Calculated properties

| crystal | space group | functional | magnetic moment per formula unit [μB] |
|---|---|---|---|
| triclinic CeAgH2Br8 | #2 | r2SCAN+rVV10 | 0.00 |